Computed values

r2SCAN+rVV10 predicts that CsTlBr4 (P2_12_12_1, orthorhombic) has a volume of 36.8 Å³/atom.

r²SCAN gives TiIr4Zn2In (P4/mmm, tetragonal) a calculated energy band gap of 0.00 eV.